DFT results

We ran r2SCAN+U on the (1 0 0) surface plane of perovskite samarium orthochromite (on: cation) (remark: with the NH3 split) and found that its adsorption energy of NH₃ at a cation site is -1.71 eV.
We ran r2SCAN0 on HgMg₃Se₄ (P-43m, No. 215) (under biaxial strain of +2.4% in the (111) plane) and found that its computed lowest direct bandgap is 2.916 eV.
When AlTa₂C MAX phase (under biaxial strain of +1.2% in the (10-10) plane) is calculated with HSE06, the min. optical phonon freq. at Γ (imag. as negative) is 63.12 1/cm.
We ran r2SCAN with spin–orbit coupling on orthorhombic Bi2Se3 (Pnma) (remark: The undoped crystal's own electrons and holes change the coefficient by 10 μV/K or more up to 10¹⁸ per cm³ at 600 K and up to 10¹⁹ at 900 K, and the second set's often at heavier doping and lower temperature too. Those values, of which some even have their sign reversed, hang on the gap, and on giving electrons and holes the same relaxation time. r2SCAN usually makes a gap too narrow. HSE06 gives these bands a gap of 0.99 eV) and found that its intrinsic σ/τ along the a axis at 600 K is 0.0028 ×10¹⁸ per Ω m s, its intrinsic σ/τ along the a axis at 900 K is 0.054 ×10¹⁸ per Ω m s, its ratio of b-axis electrical conductivity to relaxation time at 600 K without doping is 0.0059 ×10¹⁸ per Ω m s, its ratio of b-axis electrical conductivity to relaxation time at 900 K without doping is 0.13 ×10¹⁸ per Ω m s, its σcc/τ at zero doping and T = 600 K is 0.0060 ×10¹⁸ per Ω m s and its σcc/τ at zero doping and T = 900 K is 0.11 ×10¹⁸ per Ω m s.
When Ga₂Cu₂ScY (P-3m1, No. 164) is calculated with PET-MAD-S 1.6 (machine-learned potential), the formation enthalpy is -0.58 eV atom⁻¹.
When NiLa₃C₄ (C2/m, No. 12) is calculated with r²SCAN, the average partial charge on lanthanum by Bader partitioning is 1.43 e, the average partial charge on nickel by Bader partitioning is -0.25 e and the average partial charge on carbon by Bader partitioning is -1.01 e.
When Ba2Mg3In (R-3m) is calculated with r²SCAN, the ρ is 3.912 g/cm³, the mean distance to the closest neighbouring atom is 3.434 angstrom, the lattice parameter a is 6.486 angstrom, the lattice constant c is 16.16 angstrom and the mean bond length between the In site and its 6 nearest neighbours is 3.281 angstrom.
When ZnCu₂O₄ (I4₁/a, No. 88) (under biaxial strain of -1.2% in the (001) plane) is calculated with GGA-PBEsol (remark: doubtful), the electron band mass is 2.14 m0.
When Ga₂PtNiCo₂Mn₂ (P-4m2, No. 115) is calculated with r²SCAN, the occupation n_5d per Pt atom is 9.0, the occupied Pt 5d band centre relative to EF is -4.17 eV, the occupation n_4s per Ga atom is 1.3, the occupied Ga 4s band centre relative to EF is -7.64 eV, the occupation n_4p per Ga atom is 2.7 and the occupied Ga 4p band centre relative to EF is -3.97 eV.
When YSnBi2 (P4/mmm) is calculated with r2SCAN+rVV10, the real dielectric function ε1(633 nm) is -8.3 and the absorptive part ε2 of the complex permittivity for 633 nm light is 20.
When MnCd₂S₃ (Cm, No. 8) is calculated with r²SCAN, the computed direct gap Eg^dir is 1.86 eV.
When Sr5Pd (P4/mmm) is calculated with GGA-PBEsol, the min. optical phonon freq. at Γ (imag. as negative) is 28.80 1/cm.
We ran r2SCAN+rVV10 with HSE06 band edges on a fluorine-for-oxygen substitution in stannous hydrogen phosphate (SnHPO₄) (P2₁/c, No. 14) (Wyckoff 4e, x = 0.49, y = 0.08, z = 0.77, equilibrated with the competing phases the compound would decompose into) and found that its formation energy (EF = Eg/2) is 0.92 eV.
When Zn₄Li₃RbF₁₂ (Im-3, No. 204) is calculated with HSE06, the computed VBM–CBM gap is 6.73 eV.
When the (1 1 -1) surface plane of W₂AuBiO₈ (C2/m, No. 12) is calculated with r2SCAN+rVV10, the surface ionisation potential from a semi-local functional is 7.52 eV and the surface EA (semi-local DFT) is 5.01 eV.
We ran r2SCAN+rVV10 on K2MgBr6 (C2/m) and found that its fraction of incident sunlight absorbed by an opaque specimen is 64 %, its hyperbolic bandwidth is 3.33 eV and its average interband ε₂ between 800 and 2500 nm is 0.16.
When L12 SnNi₃ is calculated with PBEsol with spin–orbit coupling, the intraband plasma frequency Ωp is 1.7 eV, the ⟨v_F²⟩^(1/2) is 0.13 ×10⁶ m/s, the Allen–Dynes logarithmically averaged phonon energy is 15 meV, the Allen–Dynes root-mean-square phonon frequency ω2 is 18 meV, the Eliashberg function moment 2∫ω α²F(ω) dω is 34 meV² and the phonon energy ħω where cumulative λ(ω) reaches λ/2 is 17 meV.
When In2MnZnF6 (Fm-3m) (-3% uniaxial strain along [110]) is calculated with PBEsol+U, the maximum atom-resolved spin moment is 4.229 μB, the strain energy Es is 2.672 meV per atom and the axial stress under uniaxial loading (tensile positive) is -1.923 GPa.
When Ag3Sn2GeTe6 (C2/m) is calculated with r2SCAN+rVV10, the B0 is 61 GPa.
We ran r²SCAN on manganese aluminum germanide (MnAlGe) (Cm, No. 8) and found that its B0 is 82 GPa.
When the (1 0 1) surface plane of CoMnP₄ (P2₁2₁2, No. 18) (NM calculation) is calculated with r²SCAN, the surface formation energy is 2.02 J/m2.
When CsAlH4 (F-43m) is calculated with HSE06, the cell volume per atom is 21.8 Å3/atom.
We ran r²SCAN on the Cr/GaAs(001) contact and found that its interface energy per unit area is 1.63 J/m2.
We ran r2SCAN+rVV10 on Ce₂AsTe₃ (P-4m2, No. 115) and found that its partial DOS of Ce 5d states at EF per eV and Ce atom is 0.059, its partial DOS of Ce 4f states at EF per eV and Ce atom is 0.49, its partial DOS of As 4s states at EF per eV and As atom is 0.024, its partial DOS of As 4p states at EF per eV and As atom is 0.38, its partial DOS of Te 5s states at EF per eV and Te atom is 0.010 and its partial DOS of Te 5p states at EF per eV and Te atom is 0.10.
We ran r²SCAN on InScB (P-3m1, No. 164) and found that its magnetic moment per atom is 0.12 μB/atom.
We ran r²SCAN on K5CuO4 (C2/m) and found that its min. optical phonon freq. at Γ (imag. as negative) is -35.90 1/cm, its orientationally averaged electronic relative permittivity εr,∞ is 3.389 and its direction-averaged n(0) is 1.841.
When holes in Ba3SrGe2 (Ibam) is calculated with r2SCAN with spin–orbit coupling (remark: The undoped crystal's own electrons and holes change the coefficient by 10 μV/K or more up to 10¹⁹ per cm³ at 300 K, up to 10¹⁹ at 600 K and up to 10²⁰ at 900 K, and the second set's often at heavier doping and lower temperature too. Those values, of which some even have their sign reversed, hang on the gap, and on giving electrons and holes the same relaxation time. r2SCAN usually makes a gap too narrow. HSE06 gives these bands a gap of 0.24 eV), the Seebeck coefficient S at T = 900 K and doping concentration 1e+18 cm⁻³ is -13 μV K⁻¹, the Seebeck coefficient S at T = 900 K and doping concentration 1e+19 cm⁻³ is 27 μV K⁻¹, the Seebeck coefficient S at T = 900 K and doping concentration 1e+20 cm⁻³ is 182 μV K⁻¹ and the Seebeck coefficient S at T = 900 K and doping concentration 1e+21 cm⁻³ is 72 μV K⁻¹.
We ran r²SCAN on Ta2Ru5GaB2 (P4/mbm) and found that its partial DOS of Ta 5d states at EF per eV and Ta atom is 0.41, its partial DOS of Ru 4d states at EF per eV and Ru atom is 0.42, its partial DOS of Ga 4s states at EF per eV and Ga atom is 0.007, its partial DOS of Ga 4p states at EF per eV and Ga atom is 0.084 and its partial DOS of B 2p states at EF per eV and B atom is 0.067.
When SnGa₄S₇ (Pc, No. 7) is calculated with r²SCAN (remark: signs depend on the cell's orientation), the Pockels coefficient r33 is -11.5 pm/V, the Pockels coefficient r23 is 2.62 pm/V, the Pockels coefficient r31 is -2.50 pm/V, the Pockels coefficient r51 is 2.44 pm/V, the Pockels coefficient r11 is 1.71 pm/V and the Pockels coefficient r13 is 1.35 pm/V.
We ran HSE06 with spin–orbit coupling on Ag3CuIn4Te8 (P-4) and found that its intrinsic σ/τ at 600 K is 0.0017 ×10¹⁸ per Ω m s and its intrinsic σ/τ at 900 K is 0.036 ×10¹⁸ per Ω m s.
When a trigonal HfS₂(0001)/rhombohedral La₄Ti₃O₁₂(0001) stack is calculated with r2SCAN+rVV10, the work of separation W_sep is 0.389 J/m2, the shortest distance across the interface is 3.14 angstrom and the interfacial dipole energy is 0.300 eV.
When NiMgO₂ (R-3m, No. 166) (T = 600 K) is calculated with r2SCAN+U, the third-order force as a percentage of the second-order force for classical thermal displacements is 23, the 4ph percentage of the scattering rate of heat-carrying modes is 13 and the percentage contribution of tunneling to thermal conductivity is 4.